PoTe [Fm-3m, cubic] | r²SCAN | ρ 8.04 g cm⁻³ | energy above the lowest-energy combination of other phases 51 meV atom⁻¹ | crystal binding energy relative to isolated atoms 2.18 eV atom⁻¹ | density of states at the Fermi energy 0.56 per eV per atom
Cs$_{2}$HfSeS$_{2}$ [Cmcm, orthorhombic] | r²SCAN+rVV10 | volume per atom 34 A^3/atom
L10 iron palladium, double counting: fixed, kelvin: 600 | PBEsol+DMFT at 600 K with a fixed double counting | relative DMFT spectral weight of the magnetic ions at the poorer gap edge (taken as 0 for no gap or a gap set by a wide band) 0.0 %
KAsSe$_{2}$ [P-1, triclinic] | r²SCAN+rVV10 | calculated band gap 1.4 eV